Simulation summary

SrMgTi2O6 in I-42m | rigid-ion Morse (force field) | volume of the conventional unit cell (Z = 2) 226.7 Å³
trigonal aluminum titanium nitride (AlTi2N3) in P3m1 | DFT-r2SCAN | unit cell volume 118.2 Å³ | number of atoms in the cell 12
tetragonal CaCuTeF in P4/nmm | DFT-r2SCAN | cell volume V (8 atoms) 150.5 Å³ | volume per atom 18.81 Å³
orthorhombic titanium niobium nitride (Ti2NbN3) in Fmmm | DFT-PBEsol | cell volume V (Z = 4) 233.9 Å³
tetragonal strontium scandium arsenide (SrScAs) in P4/nmm | DFT-PBEsol | unit-cell volume 167.2 Å³ | number of atoms in the cell 6
Sc5Ni4Ag in P4/mmm | DFT-r2SCAN | conventional cell volume (10 atoms) 164.3 Å³
WTaGeSi3 in Cm | DFT-r2SCAN | unit cell volume (12 atoms) 172.2 Å³
Ba3SrSn2S8 in C2 | DFT-PBEsol | cell volume V 797.3 Å³ | number of formula units Z 2
rhombohedral SnGeTe2 in R-3m | DFT (LDA) | cell volume (hexagonal axes) 340.3 Å³ | number of formula units Z 3 | volume per atom 28.36 Å³
orthorhombic hafnium molybdenum nitride (HfMo2N2) in Immm | PET-OMAD-S (machine-learned potential) | unit-cell volume (10 atoms) 117.3 Å³
tetragonal intermetallic V8MnAl in P4/m | DFT-r2SCAN | volume of the unit cell (10 atoms) 134.8 Å³
Cu4TiTe4 in I-42m | r2SCAN+SOC | unit cell volume 427.9 Å³ | number of atoms in the cell 18
monoclinic FrRb2I2Br in Cm | PET-MAD-S 1.6 (machine-learned potential) | unit cell volume (Z = 4) 1234 Å³ | volume per atom 51.43 Å³
orthorhombic indium aluminum arsenide (InAl3As4) in Pmm2 | DFT-r2SCAN | conventional cell volume 193.1 Å³ | number of formula units Z 1
orthorhombic intermetallic ScHfZr5Ti in Amm2 | MACE-MPA-0 (machine-learned potential) | unit cell volume 358.4 Å³ | number of formula units Z 2
tetragonal ordered Hf0.5Zr0.5N in P4/mmm | DFT-PBEsol | conventional cell volume (4 atoms) 46.26 Å³ | volume per atom 11.56 Å³
orthorhombic strontium bismuth sulfide (Sr2Bi2S7) in Imma | DFT-r2SCAN | volume of the conventional unit cell (44 atoms) 1182 Å³
tetragonal ordered Hf0.5Zr2.5Cu5 in I4/mmm | MACE-MPA-0 (machine-learned potential) | conventional cell volume (32 atoms) 513.1 Å³
monoclinic magnesium titanium oxide (Mg22Ti6O27) in P2/m | DFT-r2SCAN | cell volume (Z = 1) 524.7 Å³ | volume per atom 9.540 Å³
tetragonal yttrium scandium indium nitride (YSc2InN) in P4/mmm | HSE12 | volume of the unit cell (5 atoms) 95.56 Å³ | volume per atom 19.11 Å³
delafossite CoPdO2 in R-3m | LAK | unit-cell volume (hexagonal axes) 130.0 Å³ | number of atoms in the cell 12 | volume per atom 10.83 Å³
monoclinic potassium beryllium indium fluoride (KBe2InF8) in C2/m | DFT-r2SCAN | unit cell volume 344.4 Å³ | number of atoms in the cell 24
tetragonal TaZr3CN3 in P4mm | PET-OMat-S (machine-learned potential) | cell volume V 95.84 Å³ | number of atoms in the cell 8
D022 TaAl3 | r2SCAN-L | volume of the conventional unit cell (Z = 2) 124.6 Å³
CuHg2SbF6 in P-31m | r2SCAN+rVV10 | unit-cell volume 145.9 Å³ | number of atoms in the cell 10
CdSbP in P1 | DFT-PBEsol | cell volume V 154.0 Å³ | number of formula units Z 2 | volume per atom 25.67 Å³
tetragonal gallium telluride (Ga2Te5) in I4/m | r2SCAN+rVV10 | volume of the unit cell (Z = 2) 439.6 Å³ | volume per atom 31.40 Å³
RbKMg2BiSb in Aem2 | DFT-r2SCAN | unit cell volume (Z = 8) 1632 Å³ | volume per atom 34.01 Å³
monoclinic zirconium vanadium telluride (ZrVTe4) in P21/m | r2SCAN+rVV10 | volume of the conventional unit cell 339.4 Å³ | number of atoms in the cell 12
MnVFe10 in C2/m | DFT-PBEsol (remark: doubtful) | cell volume 262.7 Å³ | number of atoms in the cell 24 | volume per atom 10.95 Å³
L12 TiPd3 in Pm-3m | r2SCAN+rVV10 | cell volume 58.64 Å³ | number of formula units Z 1
monoclinic intermetallic LaIn3Bi2 in C2/c | PET-OMat-S (machine-learned potential) | unit-cell volume 716.7 Å³ | number of formula units Z 4 | volume per atom 29.86 Å³